r2SCAN+rVV10 predicts that K4TlI5 [I4/mmm] has a V$_{zz}$ at the Tl nucleus of 0.46 ×10²¹ V/m² and a η$_Q$(Tl) of 0.00. DFT (r2SCAN) predicts that Rh$_9$Y$_2$Ca [R$\bar{3}$m] has a V$_{zz}$ at the Ca nucleus of 2.55 ×10²¹ V/m², a η$_Q$(Ca) of 0.00, a Ca quadrupolar coupling constant C$_Q$ (absolute value) of 2.52 MHz, a highest ν$_{NQR}$(Ca) of 0.540 MHz, a V$_{zz}$ at the Y nucleus of 2.87 ×10²¹ V/m² and a η$_Q$(Y) of 0.00.